DFT results

Ga3AlN4 (space group P-43m, no. 215), nitrogen vacancy by r2SCAN with HSE06 band edges -> ZPL of the conduction-band-to-defect transition (initial charge state +2) 3.09 eV, reorganization energy for electron capture by the q = +2 defect 0.85 eV, average phonon energy for electron capture in charge state +2 44 meV, HR factor S, lower limit (e⁻ capture, charge state +2) 19.5, classical energy barrier to non-radiative electron capture by the defect in charge state +2 1.46 eV, photoluminescence peak energy for radiative recombination of a conduction-band electron with the defect in charge state +2 2.23 eV
Mg2BrCl3 (space group R-3m, no. 166), sulfur-for-chlorine substitution by r2SCAN+rVV10 with HSE06 band edges -> ZPL of the conduction-band-to-defect transition (initial charge state 0) 3.95 eV, reorganization energy for electron capture by the q = 0 defect 0.95 eV, average phonon energy for electron capture in charge state 0 32 meV, HR factor S, lower limit (e⁻ capture, charge state 0) 29.8, classical energy barrier to non-radiative electron capture by the defect in charge state 0 2.38 eV, photoluminescence peak energy for radiative recombination of a conduction-band electron with the defect in charge state 0 3.01 eV